Simulation summary

| Crystal | Space group | System | Functional | Result |
|---|---|---|---|---|
| In2Ba4Te2S5 | P4/mbm | tellurium 3d core state, reference: NiTe2, in space group 164 | r2SCAN | binding energy from the valence band top 571.86 eV; binding energy shift -0.76 eV; initial state part of the shift -1.83 eV; screening part of the shift 1.07 eV |
| Bi2InTlS4 | R-3m | 1 + 1 superlattice | mBEEF | formation energy -0.36 eV per atom |
| Rh2FeSc | P4/mmm | (1 1 1) slab | r2SCAN | surface energy 1.91 J/m² |
| VTaSnS6 | Cm | freestanding sheet, 1 layer | rev-vdW-DF2 | cleavage energy 0.37 J/m² |